Simulation summary

1. monoclinic La4CuPdSn8 in Cm, no. 8: GGA-PBEsol volume of the unit cell (Z = 2) 728.3 Å³
2. lonsdaleite Si: revTPSS volume of the unit cell 80.36 Å³, number of atoms in the cell 4
3. α-cristobalite SiO2: non-SCC DFTB (tight binding) volume of the unit cell (Z = 4) 162.3 Å³, volume per atom 13.52 Å³
4. monoclinic La2PtGe6 in C2/m, no. 12: r²SCAN volume of the unit cell (Z = 4) 780.1 Å³, volume per atom 21.67 Å³
5. monoclinic Fr5TlF6 in C2/m, no. 12: r²SCAN volume of the unit cell (Z = 2) 669.8 Å³, volume per atom 27.91 Å³
6. orthorhombic NiCu in Cmmm, no. 65: PET-OMat-S (machine-learned potential) volume of the unit cell (Z = 2) 44.99 Å³
7. orthorhombic BAl6P2As5 in Imm2, no. 44: PET-OMAD-S (machine-learned potential) volume of the unit cell 580.1 Å³, number of atoms in the cell 28
8. tetragonal Hf2FePtSb2 in I-42d, no. 122: r²SCAN volume of the unit cell (Z = 4) 476.6 Å³, volume per atom 19.86 Å³
9. tetragonal ZnAl2Te4 in I-4, no. 82: HSEsol volume of the unit cell (14 atoms) 419.2 Å³
10. monoclinic In3Al2P5 in Cm, no. 8: GFN1-xTB (tight binding) volume of the unit cell 486.2 Å³, number of formula units Z 2, volume per atom 24.31 Å³
11. Cd6LaSc in P4/mmm: r²SCAN volume of the unit cell 183.9 Å³, number of atoms in the cell 8, volume per atom 22.98 Å³
12. tetragonal Sr2SiO4 in I4/mmm, no. 139: rigid-ion Morse (force field) volume of the unit cell 174.8 Å³, number of atoms in the cell 14
13. rhombohedral Y3N2 in R-3m, no. 166: rVV10 volume of the unit cell (hexagonal axes, 15 atoms) 281.4 Å³
14. hexagonal Zr3NiLi2Al3 in P-62m, no. 189: GGA-PBEsol volume of the unit cell (9 atoms) 149.0 Å³
15. LaSiGeTaO8 in I-4m2: r²SCAN volume of the unit cell 292.5 Å³, number of atoms in the cell 24
16. trigonal Zn6S3Se2Te in P31m, no. 157: GGA-PBEsol volume of the unit cell 259.3 Å³, number of formula units Z 1, volume per atom 21.60 Å³